First-principles data

r²SCAN+rVV10 run on K₂Sr₃Br₈ (potassium strontium bromide) (C2/m, No. 12) finished: minimum strontium–bromine bond distance d_min = 3.00 Å, minimum potassium–bromine bond distance d_min = 3.25 Å
r²SCAN+rVV10 with HSE06 band edges run on Te2SO7 (Pmn21), C on O's site, site 2a at 0 0.36 0.78 (remark: The perfect crystal gains by a distortion that a defect or a carrier set off in another calculation, so it is probably unstable at 0 K, and these numbers are for the undistorted form) finished: (2+/+) charge transition level above the VBM = 2.04 eV, (2+/+) charge transition level below the CBM = 2.41 eV, (+/0) charge transition level above the VBM = 2.11 eV, donor ionization energy (+/0) = 2.34 eV, acceptor ionization energy (0/-) = 2.18 eV, (0/-) charge transition level below the CBM = 2.27 eV
HSE06 run on 4H-SiC, Fe-for-C substitution, site 2a at 0 0 0.19 (remark: further charges may be stable) finished: (3+/2+) charge transition level above the VBM = 0.31 eV, (3+/2+) charge transition level below the CBM = 2.83 eV, (+/0) charge transition level above the VBM = 1.91 eV, donor ionization energy (+/0) = 1.23 eV, (0/2-) charge transition level above the VBM = 2.98 eV, (0/2-) charge transition level below the CBM = 0.16 eV
r2SCAN run on ScFe2Ge2 (I4/mmm) finished: Sc 3d electron count per atom (filled states) = 1.9, normalized first moment of the occupied Sc 3d projected density of states about EF = -2.14 eV, Fe 3d electron count per atom (filled states) = 6.8, normalized first moment of the occupied Fe 3d projected density of states about EF = -2.84 eV, Ge 4s electron count per atom (filled states) = 1.4, normalized first moment of the occupied Ge 4s projected density of states about EF = -9.66 eV